Simulation summary

trigonal AlSbSiS (space group P3m1) by r2SCAN+D3(BJ) → unit-cell volume 101.6 Å³, number of formula units Z 1, volume per atom 25.40 Å³
Tl4As3Bi (space group P-43m) by r²SCAN → unit cell volume 266.1 Å³, number of atoms in the cell 8
hexagonal SrCaO2 (space group P-6m2) by GGA-PBEsol → unit cell volume 59.98 Å³, number of formula units Z 1, volume per atom 14.99 Å³
cubic TiCo (space group Pm-3m) by GGA-PBEsol → unit-cell volume (2 atoms) 25.30 Å³
rhombohedral NaCa3Ta4N8 (space group R-3m) by PET-OMat-S (machine-learned potential) → unit cell volume (hexagonal axes, Z = 3) 582.0 Å³, volume per atom 12.12 Å³
orthorhombic Ga3AlPAs3 (space group Amm2) by PET-OMAD-S (machine-learned potential) → volume of the conventional unit cell (16 atoms) 353.7 Å³
FePdNi (space group Amm2) by EAM (force field) → volume of the conventional unit cell (Z = 4) 151.7 Å³, volume per atom 12.64 Å³
monoclinic Mn2VO5 (space group C2/c) by r2SCAN+U → unit-cell volume 393.9 Å³, number of atoms in the cell 32